Calculated properties

formula, symmetry, theory, lowest optical phonon frequency at Γ (imaginary shown as negative) [cm-1]
beta-cristobalite SiO2, "I-42d, No. 122", PET-OMAD-S (machine-learned potential), 130.5